formula	space group	system	theory	remark	result
cubic B$_{6}$H$_{24}$LaSc	Fm$\bar{3}$, no. 202	-	hybrid DFT (HSE06)	-	strongest Raman line above 50 cm⁻¹ in HSE06 2344 cm⁻¹; scattering efficiency of the strongest Raman line above 50 cm⁻¹ in HSE06 420.8 10⁻⁹ per cm and steradian; scattering efficiency of all the Raman lines above 50 cm⁻¹, longitudinal ones aside, in HSE06 900.4 10⁻⁹ per cm and steradian; share of the strongest Raman line in the spectrum's area, in HSE06 47 %; highest vibration at Γ, without the longitudinal shift, in HSE06 2451 cm⁻¹
monoclinic Rb$_{3}$Sm$_{2}$Te$_{6}$Tm	C2/m, no. 12	-	hybrid DFT (HSE06)	4f levels left out	calculated least direct gap 2.55 eV
monoclinic F$_{4}$ITl	C2/c, no. 15	-	DFT (r2SCAN)	-	energy above hull 66 meV/atom; cohesive energy 2.76 eV/atom; density 5.13 g/cm³; formation energy with spin-orbit coupling -1.587 eV/atom
V$_{1-x}$Cr$_{x}$ (x = 0.5)	Im$\bar{3}$m, no. 229	chemically disordered alloy	DFT (r2SCAN)	-	volume 12.8 Å³ per atom
monoclinic PtRhV	C2/m, no. 12	-	DFT (r2SCAN)	-	resistivity times mean free path along worst axis 66.4 ×10⁻¹⁶ Ω m²
FeCu2Al7	P4/mnc	-	DFT (r2SCAN)	-	colour CIELAB (L*) 82; colour CIELAB (a*) 1; colour CIELAB (b*) -2; colour CIELAB (C*) 2
Ba3NiTa2O9	P-3m1	at 600 K	r2SCAN+U	-	lattice thermal conductivity 3.2 W/(m K); isotopically pure lattice thermal conductivity 3.2 W/(m K); lattice thermal conductivity in 100 nm grains 2.7 W/(m K); lattice thermal diffusivity 1.1 mm²/s; isochoric heat capacity 2.87 MJ/(m³ K); heat capacity weighted anharmonic linewidth percent of frequency 3.7
cubic Ru$_{2}$WZn	Fm$\bar{3}$m, no. 225	-	hybrid DFT (HSE06)	-	calculated band gap 0.00 eV
tetragonal Cl$_{5}$FTl$_{2}$V	I4mm, no. 107	-	r2SCAN+U+rVV10	-	mean Bader basin volume (Tl) 29.1 Å³; mean Bader basin volume (V) 7.9 Å³; mean Bader basin volume (Cl) 27.0 Å³; mean Bader basin volume (F) 16.4 Å³
monoclinic CrK$_{2}$S$_{4}$Sc	P2/m, no. 10	-	DFT (r2SCAN)	-	hole mass (along b) 0.94 m_e; hole mass (at 2° from a) 0.97 m_e; hole mass (at 2° from the normal to the ab plane) 6.2 m_e
Sr2LaGaO5	Fmmm	Mg on Ga's site, in the growth that favours it most	r2SCAN with HSE06 band edges	-	formation energy with Fermi level at valence band top (charge -1) 2.30 eV
trigonal Ba$_{3}$O$_{9}$Sb$_{2}$Sn	P$\bar{3}$m1, no. 164	-	DFT (r2SCAN)	-	daylight through a 10 nm film 89 %; width of hyperbolic range 0.00 eV; mean interband ε2 from 800 to 2500 nm 14
LaRuAl3	Pm-3m	-	AM05	-	density of states within about 0.4 eV of the Fermi level 0.314 states/eV per atom
B1 SbSc	-	-	DFT (PBEsol)	-	density of states within about 0.4 eV of the Fermi level 0.219 states/eV per atom; shear modulus (Hill average) 37.67 GPa; Young's modulus (Hill average) 96.19 GPa; elastic constant C11 167.9 GPa; elastic constant C12 23.82 GPa; elastic constant C44 23.65 GPa
Sc3Hf2Si4	P41212	-	DFT (r2SCAN)	-	electrons per atom (filled shells, Sc 3d) 1.9; band centre from the Fermi level (filled shells, Sc 3d) -1.73 eV; electrons per atom (filled shells, Hf 5d) 3.3; band centre from the Fermi level (filled shells, Hf 5d) -2.32 eV; electrons per atom (filled shells, Si 3p) 3.1; band centre from the Fermi level (filled shells, Si 3p) -2.91 eV
tetragonal O$_{5}$SiSr$_{3}$	P4/ncc, no. 130	(101)-oriented surface, outermost layer a half layer of O, subsurface O, from the bulk band edges	hybrid DFT (HSE06)	-	surface electron affinity 0.23 eV
HfMnAs2	P-6m2	-	DFT (r2SCAN)	-	nearest neighbours (Mn–As) 2.58 Å; nearest neighbours (Hf–As) 2.69 Å
chernovite (AsO$_{4}$Y)	-	yttrium-on-arsenic antisite defect	r2SCAN with HSE06 band edges	-	transition level below conduction band (+4/+3) 5.99 eV; transition level above valence band (+3/+2) 0.98 eV; transition level below conduction band (+3/+2) 5.13 eV; transition level above valence band (+2/+1) 1.03 eV; transition level below conduction band (+2/+1) 5.08 eV
hexagonal Cr$_{2}$N$_{5}$W$_{3}$	P$\bar{6}$m2, no. 187	niobium incorporated on the tungsten sublattice (site 2 of 2), 1 in 12	DFT (r2SCAN)	-	lattice constant a 2.807 Å; lattice constant c 13.80 Å; mean distance from the doped site to its 6 nearest neighbours 2.222 Å; change in volume per atom 0.371 %
GdOF	R-3m	-	DFT (r2SCAN)	-	Curie Weiss temperature -13 K
LiAlS2	P-4m2	-	r2SCANh	-	calculated smallest direct gap 4.450 eV
Ti2WSi2	P4/mbm	-	DFT (PBEsol)	-	volume 14.4 Å³ per atom
monoclinic ClS$_{2}$SbSr	C2/m, no. 12	-	DFT (PBEsol)	-	volume 27.8 Å³ per atom
CaPd2PSi	I4mm	on the lattice of CaPd2PAs	DFT (r2SCAN)	-	resistivity times mean free path, ρλ (along c) 11.79 10⁻¹⁶ Ω m²